Computed values

Sc2NbC2 (space group R-3m, #166)
functional: r2SCAN
stiffness coefficient c11: 331 GPa
stiffness coefficient c12: 76.0 GPa
stiffness coefficient c13: 35.9 GPa
stiffness coefficient c33: 230 GPa
stiffness coefficient c44: 7.1 GPa
stiffness coefficient c14: -9.3 GPa

BaPdZnIn2 (space group P4/nmm, #129)
functional: r2SCAN
mean Bader effective charge Q_B of Ba: 1.26 e
mean Bader effective charge Q_B of Pd: -0.98 e
mean Bader effective charge Q_B of Zn: -0.27 e
mean Bader effective charge Q_B of In: 0.00 e

MnSnOCl2 (space group Cmcm, #63)
functional: r²SCAN+U+rVV10
modulus of the Mn atomic spin moment with SO coupling: 4.34 Bohr magnetons

Ga4AlBN6 (space group R3, #146)
functional: r²SCAN+D4
formation enthalpy: -0.85 eV per atom

Ba2SiSe4 (space group P21/m, #11)
functional: r²SCAN+rVV10 and r²SCAN
phonon frequency ω of the mode with the highest Raman intensity: 230 cm⁻¹
percentage of the total Raman spectral area in the strongest line: 39
scattering efficiency of the most intense Raman band: 790 ×10⁻⁹ per cm per sr
total Raman scattering efficiency: 2000 ×10⁻⁹ per cm per sr
average electronic contribution to the dielectric constant: 5.18

alpha-YSF, temp. 300 K
functional: r2SCAN
κ_L: 5.4 W/(m K)
κ_L (isotopically pure): 5.5 W/(m K)
phonon thermal conductivity for a grain size of 100 nm: 4.2 W/(m K)
lattice heat diffusivity: 2.4 mm²/s
isochoric heat capacity Cv: 2.29 MJ/(m³ K)
heat-capacity-weighted anharmonic phonon linewidth as a percentage of frequency: 2.0

Ba2Al2O5 (space group Imma), electrons
functional: HSE06 with spin–orbit coupling
thermopower S with 1e+18 carriers/cm³ at 600 K: -485 uV/K
thermopower S with 1e+19 carriers/cm³ at 600 K: -290 uV/K
thermopower S with 1e+20 carriers/cm³ at 600 K: -119 uV/K

HfNiP (space group P-6m2, #187)
functional: r2SCAN
lattice parameter along the a axis: 3.722 Å
cell parameter along the c axis: 3.586 Å
D_calc: 10.35 g/cm³
mean distance to the closest neighbouring atom: 2.365 Å

NiIn4C2 (space group C2/m, #12)
functional: r2SCAN
mean atomic volume: 19.3 Å^3/atom

V3W2Mo3 (space group Immm, #71)
functional: r2SCAN
interband ε_2 at 0.5 eV: 93
interband ε_2 at 0.75 eV: 52
interband ε_2 at 1 eV: 42
interband ε_2 at 1.25 eV: 39
interband ε_2 at 1.5 eV: 33
interband ε_2 at 2 eV: 27

BaInAlF6 (space group P3m1), holes
functional: r²SCAN with spin–orbit coupling
thermopower S with 1e+18 carriers/cm³ at 600 K: 785 uV/K
thermopower S with 1e+19 carriers/cm³ at 600 K: 587 uV/K
thermopower S with 1e+20 carriers/cm³ at 600 K: 389 uV/K
thermopower S with 1e+21 carriers/cm³ at 600 K: 196 uV/K

SrCa2LaCu (space group P4/mmm, #123)
functional: r2SCAN
ρλ along the worst axis: 24.9 ×10⁻¹⁶ Ω m²

ZnInAlSe4 (space group I-4, #82)
functional: r²SCAN+rVV10
m_n* parallel to the (001) plane: 0.19 m₀
m_e*[001]: 0.22 m₀

PtS2 (space group R-3m, #166), holes
functional: r²SCAN with spin–orbit coupling
remark: The undoped crystal's own electrons and holes change the coefficient by 10 μV/K or more up to 10¹⁸ per cm³ at 900 K, and the second set's often at heavier doping and lower temperature too. Those values hang on the gap, and on giving electrons and holes the same relaxation time. r2SCAN usually makes a gap too narrow. HSE06 gives these bands a gap of 2.11 eV
highest power factor normalised by the relaxation time at room temperature: 53 ×10¹⁰ W/(m K² s)
highest power factor normalised by the relaxation time at 600 K: 77 ×10¹⁰ W/(m K² s)
highest power factor normalised by the relaxation time at 900 K: 89 ×10¹⁰ W/(m K² s)

PbPt/a-Al2O3 stack
functional: r2SCAN
remark: a learned potential made the glass
workfunction of the detached gate metal: 3.84 eV
ideal work of separation with unrelaxed surfaces: 0.261 J/m^2

Sr2C3 (space group Fdd2, #43), (010) slab, outermost layer Sr, subsurface C, from the bulk band edges
functional: r2SCAN
valence band maximum below the vacuum level: 2.20 eV

SrPt2CuSi2 (space group P-3m1, #164)
functional: r2SCAN
NN Pt–Si separation: 2.40 Å
NN Pt–Cu separation: 2.72 Å
NN Sr–Si separation: 3.36 Å

Ag3Cd2Cl8 (space group C2/m, #12)
functional: HSE06
calculated E_g: 0.65 eV

BaSnRuO5 (space group R3m, #160)
functional: HSE06
mean atomic volume: 12.7 Å^3/atom

K3GaP2O8 (space group C2/m, #12)
functional: r2SCAN
calculated E_g^dir: 5.452 eV

MnZr(BO3)2 (space group R-3, #148), (0001) slab, outermost layer half a layer of Mn, subsurface BO3, from the bulk band edges
functional: HSE06
CBM depth below vacuum: 0.92 eV

Sr2AuSi3 (space group P6/mmm)
functional: revTPSS
D_calc: 5.45 g/cm³
N(E_F): 0.28 per eV per atom

Cu2MgSiSe4 (space group I-42m, #121), free carriers (electrons)
functional: HSE06 with spin–orbit coupling
thermopower S with 1e+18 carriers/cm³ at 600 K: -363 uV/K
thermopower S with 1e+19 carriers/cm³ at 600 K: -178 uV/K
thermopower S with 1e+20 carriers/cm³ at 600 K: -65 uV/K

Mg3CdTe4 (space group P-43m)
functional: r2SCAN
lattice parameter along the a axis: 6.484 Å
D_calc: 4.238 g/cm³
mean distance to the closest neighbouring atom: 2.802 Å
shortest Mg–X distance (X in the first shell): 2.796 Å
longest Mg bond length in the first coordination shell: 2.796 Å